a Sn(100)/Mo2C(111) stack was studied in r2SCAN+rVV10, where its work of separation equals 2.52 J/m², its work of adhesion (at most twice the metal's surface energy) equals 1.19 J/m², its contact angle equals 0 degrees and its spacing equals 1.53 Å.